With HSE06 + SOC, we obtain for conduction electrons in monoclinic Be2 F5 Rb1 [C2] a Seebeck coefficient at 300 K (doping 1e+18 per cm³) of -424 μV/K, a Seebeck coefficient at 300 K (doping 1e+19 per cm³) of -232 μV/K and a Seebeck coefficient at 300 K (doping 1e+20 per cm³) of -79 μV/K. Calculations on rhombohedral Mo1 O6 W1 [R3m] with DFT-r2SCAN yield an energy of formation of -2.17 eV per atom. With DFT-r2SCAN, we obtain for ScCoNiSn [F-43m] an elastic constant (C11) of 206 GPa, an elastic constant (C12) of 97.4 GPa and an elastic constant (C44) of 98.5 GPa. Calculations on non-crystalline Mg0.46Si0.44Ti0.1Ox with a learned potential yield a density of 2.743 g/cm³, a number density of 79.211 atoms/nm³ and a mean coordination of the cations of 4.512.